Sr5Mg24Ge18 (space group Cmmm) (elements: metals) was studied in r2SCAN meta-GGA, where its energy of the cheapest swap of two unlike atoms equals 0.81 eV.